Q: What does r2SCAN+U give for Li2CoF4 (#74)?
A: The density is 3.41 g/cm³ and the energy above competing phases is 20 meV/atom.

Q: What does r²SCAN give for CaPdSn2 (#11)?
A: The plasma frequency is 4.66 eV, the rms Fermi velocity is 7.19 ×10⁵ m/s, the resistivity times mean free path is 17.0 ×10⁻¹⁶ Ω m², the lowest plasma frequency is 3.28 eV, the highest plasma frequency is 5.35 eV and the resistivity times mean free path along best axis is 13.3 ×10⁻¹⁶ Ω m².